DFT results

r²SCAN with HSE06 band edges run on SnCdCu2Se2S2 (No. 5), missing Cu atom, at the allowed chemical potentials that minimize its formation energy finished: formation energy with Fermi level in mid gap = 0.53 eV
HSE06 run on β-AlGaO3, missing Al atom (remark: further charges may be stable) finished: emission width at 300 K (electron capture at charge -2) = 0.76 eV
r2SCAN run on TiSnP2O8 (No. 11), 600 K finished: lattice thermal conductivity = 1.7 W/(m K), isotopically pure lattice thermal conductivity = 1.7 W/(m K), lattice thermal conductivity in 100 nm grains = 1.6 W/(m K), lattice thermal diffusivity = 0.65 mm²/s, isochoric heat capacity = 2.68 MJ/(m³ K), heat capacity weighted anharmonic linewidth percent of frequency = 5.1
r²SCAN+rVV10 run on Ta2Se contact to 1L-WSe2 finished: unrelaxed work of separation = 0.354 J/m², spacing = 3.35 Å, work function of the contact = 3.76 eV, change of vacuum level on adding the sheet = 0.159 eV
r2SCAN run on Ga3Cu2La2 (No. 12) finished: mean Bader basin volume (La) = 23.0 Å³, mean Bader basin volume (Cu) = 18.2 Å³, mean Bader basin volume (Ga) = 20.0 Å³
r²SCAN-L run on Sc3Co2Zn (P4/mmm) (remark: not the ground state; doubtful) finished: theoretical band gap = 0.00 eV
r2SCAN run on Ni4Hf3Si2 (No. 189) finished: mean interband ε2 from 800 to 2500 nm = 25
r2SCAN run on Ag4Au3Sn2 (C2/m) finished: nearest neighbours (Ag–Ag) = 2.82 Å, nearest neighbours (Au–Sn) = 2.83 Å, nearest neighbours (Ag–Au) = 2.88 Å
r²SCAN+D4 run on PdSe (P42/mbc) finished: formation energy = -0.41 eV/atom
r2SCAN run on Nb3Ti2B6 (No. 65) finished: net magnetic moment = 0.00 μB/atom
r²SCAN+U run on PdCoAg2F6 (No. 2) finished: energy above hull = 21 meV/atom, density = 6.21 g/cm³
r2SCAN run on Pt2YGeSi (No. 129) finished: interband ε2 (0.5 eV) = 55, interband ε2 (0.75 eV) = 35, interband ε2 (1 eV) = 29, interband ε2 (1.25 eV) = 22, interband ε2 (1.5 eV) = 18, interband ε2 (2 eV) = 13